Q: What does r2SCAN+rVV10 give for C4H7BF2N2O2 [P21/c]?
A: The ΔE(VB1–VB2) is 0.00 eV.

Q: What does r2SCAN+rVV10 give for KYCdCl₆ [P3̄1c]?
A: The ΔE(VB1–VB2) is 0.00 eV.

Task: estimate the DFT (r2SCAN) result for AcNpO₅ [Immm].
Answer: ΔE(VB1–VB2) 0.12 eV

Q: What does r2SCAN+rVV10 give for C₁₃H₁₁N₃O₂Os [P1̄]?
A: The ΔE(VB1–VB2) is 0.44 eV.

Q: What does r2SCAN+rVV10 give for C11H16N4O [P-1]?
A: The ΔE(VB1–VB2) is 0.02 eV.

Task: estimate the r2SCAN+rVV10 result for Bi3OBr7 [P3m1].
Answer: ΔE(VB1–VB2) 0.12 eV

Q: What does r2SCAN+rVV10 give for RbNbS₃ [Cmc2₁]?
A: The ΔE(VB1–VB2) is 0.17 eV.

Task: estimate the DFT (r2SCAN) result for BaReH9 [P63/mmc].
Answer: ΔE(VB1–VB2) 0.00 eV